Nb₄W₂Mo₃ (P3̄m1); r2SCAN; cell volume (Z = 1): 149.9 Å³
Rb₂CdZnP₂ (P6̄m2); HSE06; volume of the unit cell: 172.3 Å³; number of formula units Z: 1
Sc₃Ge (Pm3̄m); r2SCAN; volume of the conventional unit cell (Z = 1): 83.08 Å³
LaScPt₂Zn (F222); r2SCAN; conventional cell volume: 416.7 Å³; number of atoms in the cell: 20
Ge₃C (P4̄m2); PET-OMat-S (machine-learned potential); unit-cell volume: 69.68 Å³; number of formula units Z: 1
C2N2Te (Cmce); r²SCAN+rVV10; cell volume V: 858.7 Å³; number of formula units Z: 8
HfTaNbN₃ (P3m1); WC; unit cell volume: 65.30 Å³; number of atoms in the cell: 6
Ge₃SSeTe (P3m1); r2SCAN; volume of the unit cell (6 atoms): 144.6 Å³
HfAu4Hg (C2/m); HISS; unit cell volume: 224.2 Å³; number of atoms in the cell: 12
ordered In₀.₅Ga₀.₅Te (P6̄m2); PET-OMAD-S+D3(BJ) (machine-learned potential); cell volume: 242.3 Å³; number of atoms in the cell: 8
ordered Hf₀.₇₅Ti₀.₂₅C (Cmmm); r2SCAN; unit cell volume: 191.0 Å³; number of atoms in the cell: 16
PdSnS₄ (P2/m); HSE06+D3; volume of the unit cell (Z = 1): 125.0 Å³; volume per atom: 20.84 Å³